DFT results

We ran r2SCAN on tetragonal La2Ni4GaSn3 (P-4m2) and found that its Fermi-level density of states g(E_F) in the presence of SOC is 0.70 per eV per atom.